Calculated properties

La2 S5 Ti1 (Pnma, no. 62) / DFT (r2SCAN) / vibrational free energy at 50 K: 37 meV per atom / vibrational free energy at 100 K: 34 meV per atom / vibrational free energy at 200 K: 18 meV per atom / vibrational free energy at 298 K: -7 meV per atom / vibrational free energy at 600 K: -129 meV per atom / vibrational free energy at 1000 K: -348 meV per atom
Im-3m Ta(110) on F-43m ZnS(110) / r2SCAN+rVV10 / minimum interfacial distance: 2.47 Å / interface dipole: 0.88 eV
Ba2 Na1 O9 Ta3 (P-3m1, no. 164), neutral Ta vacancy (site 1 of 2), 30-atom cell / DFT (PBEsol) / N(E) within ~0.4 eV of E_F: 0.420 states/eV per atom
Ag1 Mg6 Ni2 (Immm, no. 71) / DFT (r2SCAN) / reflectance at 450 nm: 70 % / reflectance at 550 nm: 68 % / reflectance at 633 nm: 70 % / reflectance at 650 nm: 70 %
LiN3 (lithium azide) (C2/m, no. 12), N-site O, site 4i at 0.38 0 0.26 / r2SCAN with HSE06 band edges / transition level ε(0/+) measured from the VBM: 1.78 eV / donor ionization energy (0/+): 3.24 eV / acceptor ionization energy (−/0): 2.30 eV / transition level ε(−/0) measured down from the CBM: 2.72 eV / transition level ε(2−/−) measured from the VBM: 4.63 eV / transition level ε(2−/−) measured down from the CBM: 0.39 eV
beta-trisilicon tetranitride, Si-site Sn / hybrid DFT (HSE06) / total magnetisation (charge state 0): 0 Bohr magnetons / total magnetisation (charge state -2): 0 Bohr magnetons
Al1 Cu1 P2 S6 (R3, no. 146) / r2SCAN+rVV10 / dE_g/dP: 60.1 meV/GPa / calculated band gap volume deformation potential: -1.67 eV / calculated volume deformation potential of the minimum direct band gap: -1.49 eV / bulk modulus: 27.8 GPa
Sb2 V1 Zr6 (P-62m, no. 189) / DFT (r2SCAN) / average QTAIM atomic volume of Zr: 18.6 Å3 / average QTAIM atomic volume of V: 23.2 Å3 / average QTAIM atomic volume of Sb: 31.4 Å3
Cr(110) on Al2O3(0001) (corundum structure) / r2SCAN+rVV10 (remark: this method failed a lab check: a work of adhesion's change between two substrates) / work of separation W_sep: 1.47 J/m2 / W_adh (upper limit 2 × metal surface energy): 1.47 J/m2 / θ_c: 122 degrees [experiment: Cr on Al2O3: work of adhesion 2.02 J/m² (single crystal, (0001) face, liquid metal)]
Ni5IrZn6 (Cmmm) / DFT (r2SCAN) / plasma energy: 4.81 eV / root-mean-square Fermi velocity: 5.08 ×10⁵ m/s / ρ·λ: 12.3 ×10⁻¹⁶ Ω m² / minimum plasma energy ħω_p: 4.73 eV / Drude plasma energy (maximum over directions): 4.95 eV / ρ × λ (best axis): 11.6 ×10⁻¹⁶ Ω m²
ordered Hg0.5Zn0.5SnS2 (C2/m, no. 12) / DFT (PBEsol) / calculated bandgap: 0.19 eV
BaSrTi2N4 (P4mm) / hybrid DFT (HSE06) / calculated bandgap: 1.86 eV